First-principles data

Compound; Symmetry; Theory; Result
L12 Pd3La; -; vdW-DF2; "unit cell volume 84.64 Å³; number of formula units Z 1"
Al2CoTi2; I4mm, #107; MACE-MPA-0 (machine-learned potential); unit cell volume (10 atoms) 147.5 Å³
CuAu2Ta; P4/mmm, #123; r2SCAN; unit cell volume (4 atoms) 63.58 Å³
NbGaO4; Pnc2, #30; PBEsol; unit cell volume (Z = 2) 127.4 Å³